With r2SCAN+U, we obtain for Ca2CrTaO6 (space group P21/c) an average partial charge on calcium by Bader partitioning of 1.60 e, an average partial charge on chromium by Bader partitioning of 1.90 e, an average partial charge on tantalum by Bader partitioning of 2.97 e and an average partial charge on oxygen by Bader partitioning of -1.35 e.
Calculations on rhombohedral Mg2Ga3CrS8 (space group No. 166) with r²SCAN yield an average partial charge on magnesium by Bader partitioning of 1.67 e, an average partial charge on gallium by Bader partitioning of 1.41 e, an average partial charge on chromium by Bader partitioning of 1.45 e and an average partial charge on sulfur by Bader partitioning of -1.13 e.
With r2SCAN+U, we obtain for NaCaCeF6 (space group P3) an average partial charge on sodium by Bader partitioning of 0.91 e, an average partial charge on calcium by Bader partitioning of 1.70 e, an average partial charge on cerium by Bader partitioning of 2.35 e and an average partial charge on fluorine by Bader partitioning of -0.83 e.
Calculations on orthorhombic TiTa4W3 (space group No. 47) with r²SCAN yield an average partial charge on titanium by Bader partitioning of 1.05 e, an average partial charge on tantalum by Bader partitioning of 0.40 e and an average partial charge on tungsten by Bader partitioning of -0.89 e.